Computed values

Task: estimate the DFT (r2SCAN) result for In7Te [Fm-3m, cubic] (ε = +1.6% along [111], all other strain components zero).
Answer: mean NN distance 3.400 Å, shortest bond length from Te to its first coordination sphere 3.400 Å and longest Te bond length in the first coordination shell 3.437 Å

Task: estimate the DFT (r2SCAN) result for a (100) slab of ZrNiGeAs [P4/nmm, tetragonal] (thickness t = 3.7 Å).
Answer: mean NN distance 2.404 Å, distance between the top and bottom atomic planes of the slab 2.933 Å and minimum atomic pair distance r_min 2.304 Å

Task: estimate the hybrid DFT (HSE06) result for a (001) slab of baryte (BaSO4) (thickness t = 3.6 Å).
Answer: mean NN distance 1.687 Å, distance between the top and bottom atomic planes of the slab 2.460 Å and minimum atomic pair distance r_min 1.466 Å

Task: estimate the DFT (r2SCAN) result for Ir2AlGa [Fm-3m] (on the lattice of Ir2ZnGa).
Answer: mean NN distance 2.605 Å and average of the 8 shortest interatomic distances from the Al site 2.605 Å